Calculations on SrGdAgTe2Se in Cmcm with r2SCAN+rVV10 yield a unit cell volume of 691.2 Å³ and a number of atoms in the cell of 24.
With r2SCAN+rVV10, we obtain for K₂BaSrAs₂ in R3m a unit cell volume (hexagonal axes) of 670.3 Å³, a number of formula units Z of 3 and a volume per atom of 37.24 Å³.
With r2SCAN+rVV10, we obtain for magnesium fluoride (MgF₂) in P2/m a unit cell volume (Z = 12) of 400.7 Å³.
With PET-MAD-S 1.6 (machine-learned potential), we obtain for chalcopyrite magnesium silicon phosphide in I4̄2d a unit cell volume of 335.6 Å³, a number of atoms in the cell of 16 and a volume per atom of 20.97 Å³.
With PET-OMAD-S (machine-learned potential), we obtain for silver indium selenide (AgInSe₂) in C2/m a unit cell volume of 173.3 Å³ and a number of formula units Z of 2.
With PBEsol, we obtain for CsIrS2 in P63/mmc a unit cell volume of 172.1 Å³ and a number of formula units Z of 2.
With optB86b-vdW, we obtain for hexagonal close-packed zirconium a unit cell volume of 45.68 Å³ and a number of atoms in the cell of 2.
With PBEsol, we obtain for Ru₃Zn in Pmmm a unit cell volume of 53.20 Å³ and a number of atoms in the cell of 4.
With PET-MAD-S 1.6 (machine-learned potential), we obtain for ScGaAl₂N₄ in R3m a unit cell volume (hexagonal axes, 24 atoms) of 223.0 Å³.
Calculations on Ti₃N in R3̄c with r2SCAN+rVV10 yield a unit cell volume (hexagonal axes) of 328.1 Å³ and a number of formula units Z of 6.
With optB86b-vdW, we obtain for SrCaN in C2/m a unit cell volume of 312.1 Å³ and a number of formula units Z of 4.
With r2SCAN+U, we obtain for Li₃Mn₂Sb₃O₁₂ in P1 a unit cell volume of 221.4 Å³ and a number of formula units Z of 1.
With LDA, we obtain for BaHfSb₂ in R3̄m a unit cell volume (hexagonal axes, Z = 3) of 359.8 Å³.
With r2SCAN, we obtain for BaLa₂Se₄ in I4̄2d a unit cell volume of 806.7 Å³, a number of formula units Z of 4 and a volume per atom of 28.81 Å³.
With r2SCAN+D3(BJ)-ATM, we obtain for MgBiO₃ in R3̄ a unit cell volume (hexagonal axes, Z = 6) of 401.0 Å³.
Calculations on Ca2PtLi in Cm with HSE06 yield a unit cell volume of 224.6 Å³, a number of formula units Z of 2 and a volume per atom of 28.08 Å³.
With MACE-MPA-0 (machine-learned potential), we obtain for ZnSnSe₃ in R3̄ a unit cell volume (hexagonal axes, 30 atoms) of 804.3 Å³.
Calculations on Cd₂SeTe in P4̄m2 with PBEsol yield a unit cell volume of 124.6 Å³ and a number of atoms in the cell of 4.
With HSE06, we obtain for Hf8Ir2AgAu in I4/mmm a unit cell volume of 473.8 Å³ and a number of atoms in the cell of 24.
With PBE, we obtain for B2 ZrPd in Pm3̄m a unit cell volume of 37.68 Å³ and a number of atoms in the cell of 2.
Calculations on SrZn2O3 in Immm with r2SCAN yield a unit cell volume of 147.7 Å³ and a number of atoms in the cell of 12.
Calculations on EuIr2Si2 in I4/mmm with r2SCAN+rVV10 yield a unit cell volume of 169.0 Å³ and a number of formula units Z of 2.
With r2SCAN+rVV10, we obtain for K₂CuBeCl₆ in P2₁/m a unit cell volume (20 atoms) of 493.8 Å³.
With r2SCAN, we obtain for ScNi2Al in P63/mmc a unit cell volume (Z = 2) of 115.0 Å³ and a volume per atom of 14.37 Å³.